First-principles data

Within r2SCAN+rVV10 with HSE06 band edges, the 2D heterostructure MoS2/In2Se3-tet is found to have an electron barrier from the lower sheet into the upper of -0.177 eV.

the 2D heterostructure ZrS3/SnS2 was studied in r2SCAN+rVV10 with HSE06 band edges, where its electron barrier from the lower sheet into the upper equals 0.287 eV.

Within r2SCAN+rVV10 with HSE06 band edges, the 2D heterostructure MgAl2S4/PtSe2 is found to have an electron barrier from the lower sheet into the upper of 1.13 eV.

Within r2SCAN+rVV10 with HSE06 band edges, the 2D heterostructure MoTeSe/WSeTe is found to have an electron barrier from the lower sheet into the upper of -0.916 eV.

Within r2SCAN+rVV10 with HSE06 band edges, the 2D heterostructure ZnPS3/SnS is found to have an electron barrier from the lower sheet into the upper of -0.389 eV.

Mo0.5W0.5Te2 on PtTeSe was studied in r2SCAN+rVV10 with HSE06 band edges, where its electron barrier from the lower sheet into the upper equals 0.634 eV.

the 2D heterostructure HfSe3/SnS2 was studied in r2SCAN+rVV10 with HSE06 band edges, where its electron barrier from the lower sheet into the upper equals 0.239 eV.

the 2D heterostructure PtS2/MoSTe was studied in r2SCAN+rVV10 with HSE06 band edges, where its electron barrier from the lower sheet into the upper equals -0.857 eV.